According to spin-polarised G0W0 from r2SCAN+U, Y2MnFeO6 (space group P21/c) (start: r²SCAN+U) has an E(lowest empty d) − E_CBM (G0W0, r2SCAN+U starting point) of 0.00 eV.